Computed values

FeNi2Au intermetallic (space group R-3m), +1.5% equibiaxial strain in (0001) / OFR2 / N(E) within ~0.2 eV of EF 0.951 states/eV per atom / Fermi velocity averaged over the Fermi surface 3.304 10⁵ m/s / spin polarization near the Fermi level -67.32 % / maximum site-projected spin moment 2.948 μ_B
Cu3Au-type PdCu3, -1% uniaxial deformation along [001] / mBEEF / N(E) within ~0.2 eV of EF 0.371 states/eV per atom / Fermi velocity averaged over the Fermi surface 7.137 10⁵ m/s
NbCo8 (space group I4/mmm) / r2SCAN / N(E) within ~0.2 eV of EF 0.931 states/eV per atom / spin polarization near the Fermi level -62.89 % / maximum site-projected spin moment 1.748 μ_B
Sc5Pt4Li (space group P4/mmm) / r²SCAN+rVV10 / N(E) within ~0.2 eV of EF 0.607 states/eV per atom
MoO2I2 (space group C2/c), under 2 GPa pressure / HSEsol+SOC / N(E) within ~0.2 eV of EF 0.096 states/eV per atom
CoIr3 intermetallic (space group Pm-3m), +2.4% equibiaxial strain in (001) / r2SCAN / N(E) within ~0.2 eV of EF 1.460 states/eV per atom / Fermi velocity averaged over the Fermi surface 3.896 10⁵ m/s / strain energy 26.63 meV/atom / mean in-plane stress (negative in compression) 12.67 GPa
AgPt2CoAl4 (space group Cmmm) / BLYP / N(E) within ~0.2 eV of EF 0.358 states/eV per atom
NaZr2PTe2 (space group R-3m), cell parameters taken from NaZr2AsTe2 / PBEsol / N(E) within ~0.2 eV of EF 0.299 states/eV per atom